DFT results

Task: estimate the r2SCAN meta-GGA result for hexagonal CaRhCuZn3 (P-6m2).
Answer: cell volume V (6 atoms) 98.52 Å³ and volume per atom 16.42 Å³

Task: estimate the N12 result for monoclinic CuBO2 (C2/m).
Answer: cell volume V 174.6 Å³ and number of formula units Z 4

Q: What does r²SCAN0 give for tetragonal ordered K0.5Na0.5F (P4/nmm)?
A: The cell volume V (8 atoms) is 132.7 Å³ and the volume per atom is 16.59 Å³.

Q: What does r2SCAN meta-GGA give for K2CdSnTe4 (I-42m)?
A: The cell volume V is 562.7 Å³ and the number of formula units Z is 2.